When NaAg₃O₂ (space group No. 72) is calculated with r²SCAN, the conventional cell volume (24 atoms) is 379.9 Å³ and the volume per atom is 15.83 Å³.
We ran r²SCAN on Ga₇N₂P₂As₃ (space group No. 160) and found that its volume of the conventional unit cell (hexagonal axes, Z = 3) is 785.2 Å³ and its volume per atom is 18.69 Å³.
We ran HSE on In₄AlPSb₄ (space group No. 160) and found that its volume of the conventional unit cell (hexagonal axes) is 957.9 Å³ and its number of formula units Z is 3.
We ran r2SCAN+rVV10 on Cs2AuF (space group Pmmm) and found that its unit-cell volume is 649.2 Å³ and its number of atoms in the cell is 20.
When Zr₉W₄Ni (space group No. 194) is calculated with r²SCAN, the volume of the unit cell is 569.0 Å³ and the number of atoms in the cell is 28.
We ran r2SCAN+rVV10 on K₃Zn(NO₃)Cl₄ (space group No. 62) and found that its cell volume is 1030 Å³ and its number of atoms in the cell is 48.
When GaAlPSb (space group R3m) is calculated with GGA-PBE, the cell volume (hexagonal axes, 12 atoms) is 301.7 Å³.
We ran r2SCAN+D3(BJ) on Sb₂Te₃ (space group No. 8) and found that its conventional cell volume (10 atoms) is 331.3 Å³ and its volume per atom is 33.13 Å³.